Computed values

| crystal | symmetry | case | lab value | functional | remark | result |
|---|---|---|---|---|---|---|
| A15 W (100) on a monoclinic HfZrO₄ (001) [ferroelectric hafnia (100)] substrate | - | - | - | r²SCAN+rVV10 with HSE06 band edges | this method failed a lab check: a barrier's change between two metals on one substrate | Schottky barrier height for electrons 1.32 eV; Schottky barrier height for holes 4.40 eV |
| Ba1 Sm2 Te4 | Pnma, orthorhombic | - | - | r²SCAN+rVV10 | - | me* along b 0.25 mₑ; effective electron mass in the c direction 0.61 mₑ; effective electron mass in the a direction 1.1 mₑ |
| Be1 Bi1 H1 Sr1 | R3̄m, rhombohedral | elements: metals | - | r2SCAN | another defect is cheaper | lowest antisite pair formation energy 4.71 eV |
| Al2 Co1 Fe2 Hf2 Rh1 | P4̄m2, tetragonal | - | - | r2SCAN | - | calculated energy band gap 0.16 eV |
| orthorhombic perovskite KMnF₃ | Pnma, orthorhombic | - | Néel temperature 88 K; KMnF3 (Pm-3m): Curie-Weiss temperature -158 K | r²SCAN+U | - | AFM ordering temperature (TN) 79 K; MFA critical temperature Tc 112 K; θCW -120 K; spin-wave bandwidth 12 meV; highest magnon speed 4.3 km s⁻¹ |
| Sc3Pt4Zn4 | Immm | - | - | r2SCAN | - | CIE 1976 lightness 82; CIELAB a* -1; CIE 1976 b* coordinate 8; CIELAB chroma C* 8 |
| Bi2 Sb2 Sc2 Se9 | Cm, monoclinic | - | - | PET-OMAD-S+D3(BJ) (machine-learned potential) | without LO-TO splitting | highest phonon wavenumber at q = 0 (without LO–TO splitting) 258 cm⁻¹ |
| Au2 Ga1 Mg1 Zn1 | P3m1, trigonal | - | - | r2SCAN | - | Au 5d electron count per atom (filled states) 9.7; occupied Au 5d band centre relative to EF -5.34 eV; Zn 3d electron count per atom (filled states) 10; occupied Zn 3d band centre relative to EF -7.50 eV; Ga 4s electron count per atom (filled states) 1.5; occupied Ga 4s band centre relative to EF -6.52 eV |
| ordered Sn₀.₄Ge₀.₃Si₀.₃ | Imm2, orthorhombic | -4.5% biaxial strain in the (001) plane | - | r2SCAN | - | lattice parameter a 4.008 angstrom; cell parameter along the b axis 4.029 angstrom; cell parameter along the c axis 31.04 angstrom; crystallographic density Dx 5.147 g/cm³; avg. NN distance rNN 2.500 angstrom; minimum distance from Si to its nearest neighbors 2.387 angstrom |
| Dy1 I1 S1 | Pmmn, orthorhombic | at 600 K | - | r²SCAN+rVV10 | - | cubic force at classical thermal amplitudes (% of harmonic) 27; percent of heat-carrying phonon scattering due to four-phonon processes 32; Wigner coherence term as a percentage of total κL 8 |
| Al1 Ga4 N4 P1 | Imm2, orthorhombic | neutral N(P), 50-atom cell, from the pure elements | - | MS-PBEl | doubtful: it includes the strain energy of another functional's geometry | defect formation energy -1.80 eV |
| RbLiNp2S4 | Cmcm | - | - | r2SCAN | - | magnetic moment 0.00 μB per atom |
| Sb1 Sc1 Te3 | P3m1, trigonal | temperature: 300 | - | Boltzmann equation in PET-MAD, on a structure that the potential relaxed and DFT didn't | - | κC/(κP + κC) at 300 K (phonon BTE, ML potential) 3.08 %; fraction of the scattering of heat-carrying phonons arising from four-phonon (4ph) processes at 300 K in a Boltzmann transport calculation with a machine learning interatomic potential (MLIP) 7.1 %; phonon MFP at 50% of cumulative κL at 300 K from the Boltzmann transport equation with an MLIP 36.8 nm; lattice thermal conductivity κa at 300 K (Boltzmann transport, ML potential) 3.04 W/mK; phononic thermal conductivity κph parallel to the crystallographic b axis at 300 K from the BTE with a machine learning potential (MLP) 3.04 W/mK; MLIP-based BTE lattice thermal conductivity along c at 300 K 0.69 W/mK |
| Ba1 Ca1 Cd1 Sb2 | Cmc2₁, orthorhombic | - | - | r²SCAN+rVV10 | - | upper bound to the double-well depth of the polar distortion 46.3 meV/atom; energy difference ΔE (non-polar reference minus polar structure) 46.3 meV/atom |
| Hf1 O6 Sc2 Sr1 | R3, rhombohedral | - | - | BLYP | doubtful: it includes the strain energy of another functional's geometry | heat of formation -3.53 eV per atom |
| rutile (TiO₂) | - | Tiᵢ, in the growth that favours it most | - | r²SCAN with HSE06 band edges | further charges may be stable | defect formation energy E^f for a mid-gap Fermi level -3.43 eV |
| Nb2 Pt3 Ru3 | Pmmm, orthorhombic | - | - | r2SCAN | - | intraband plasma frequency 4.98 eV; rms electron group velocity at EF 5.77 ×10⁵ m/s; ρ0λ product 12.1 ×10⁻¹⁶ Ω m²; min. plasma freq. 4.06 eV; maximum plasma frequency 5.64 eV; product of resistivity and electron mean free path along the most favourable axis 9.65 ×10⁻¹⁶ Ω m² |
| Ge1 Na4 P4 Yb2 | Cc, monoclinic | - | - | r2SCAN | - | P 3p electron count per atom (filled states) 4.1; occupied P 3p band centre relative to EF -2.95 eV |
| Ni2 O5 Sr3 | Immm, orthorhombic | - | - | r²SCAN+U | - | magnetic moment 0.00 μB per atom |
| Cu1 Mg31 O32 | Pm3̄m, cubic | - | - | r2SCAN | - | bulk modulus divided by modulus of rigidity 1.49; longitudinal acoustic velocity 9.14 km s⁻¹; transverse sound velocity 5.44 km s⁻¹; average sound speed v_avg 6.03 km s⁻¹; TD 853 K; minimum phonon thermal conductivity 2.5 W/mK |
| Mo1 Nb1 W2 | F4̄3m, cubic | (110) facet, 11.2 Å film | - | HSE06 | - | E_vac − EF 4.68 eV |
| Cu1 Sr1 | R3̄m, rhombohedral | -3% uniaxial strain along [0001], other dimensions held | - | SevenNet-l3i5 (machine-learned potential) | - | lowest optical-branch frequency at the BZ center (negative for an imaginary mode) 72.86 cm⁻¹ |
| Ba1 Ni1 Sr1 | C2/m, monoclinic | - | - | r²SCAN+rVV10 | - | number of interstitial electrons per formula unit 0.03 |
| PbCrO3 | Pm-3m | - | - | r²SCAN+U | - | Pb 6s electron count per atom (filled states) 1.8; occupied Pb 6s band centre relative to EF -5.77 eV; Pb 6p electron count per atom (filled states) 0.9; occupied Pb 6p band centre relative to EF -3.77 eV; Cr 3d electron count per atom (filled states) 4.0; occupied Cr 3d band centre relative to EF -3.24 eV |